Compound, Symmetry, Functional, Remark, Result
WFe2 intermetallic, No. 194, DFT-r2SCAN, -, percent change in lattice parameter a per 1% change in volume 0.33; % change in c per 1% change in cell volume 0.33
chalcopyrite copper iron sulfide, -, DFT-r2SCAN, -, percent change in lattice parameter a per 1% change in volume 0.32; % change in c per 1% change in cell volume 0.36
magnesium zinc sulfide MgZnS2, No. 33, DFT-r2SCAN, -, percent change in lattice parameter a per 1% change in volume 0.33; relative change in lattice constant b (%) for a volume expansion of 1% 0.34; % change in c per 1% change in cell volume 0.33
Rh2VSn intermetallic, No. 139, DFT-r2SCAN, -, percent change in lattice parameter a per 1% change in volume 0.43; % change in c per 1% change in cell volume 0.14
Bi6SeO12, R-3, DFT-r2SCAN, -, percent change in lattice parameter a per 1% change in volume 0.45; % change in c per 1% change in cell volume 0.09
NaCoF3, Cmcm, r2SCAN+U, -, percent change in lattice parameter a per 1% change in volume 0.28; relative change in lattice constant b (%) for a volume expansion of 1% 0.50; % change in c per 1% change in cell volume 0.23
Mg2FeO4, Cmmm, r2SCAN+U, -, percent change in lattice parameter a per 1% change in volume 0.45; relative change in lattice constant b (%) for a volume expansion of 1% 0.28; % change in c per 1% change in cell volume 0.27
strontium vanadium oxide Sr4V3O10, No. 71, r2SCAN+U, "In frozen waves, with the same functional and other k-points, the mode nearest to the one at 581 cm⁻¹ lies at 606, so that frequency is doubtful", percent change in lattice parameter a per 1% change in volume 0.32; relative change in lattice constant b (%) for a volume expansion of 1% 0.35; % change in c per 1% change in cell volume 0.34
CuPdO2, Pmna, DFT-r2SCAN, -, percent change in lattice parameter a per 1% change in volume 0.08; relative change in lattice constant b (%) for a volume expansion of 1% 0.48; % change in c per 1% change in cell volume 0.44
bismuth selenide Bi8Se9, No. 166, r2SCAN+rVV10, -, percent change in lattice parameter a per 1% change in volume 0.14; % change in c per 1% change in cell volume 0.72
Li7SbO6, R3, DFT-r2SCAN, -, percent change in lattice parameter a per 1% change in volume 0.35; % change in c per 1% change in cell volume 0.30
tetragonal bilayer strontium ruthenate, -, DFT-r2SCAN, -, percent change in lattice parameter a per 1% change in volume 0.32; % change in c per 1% change in cell volume 0.37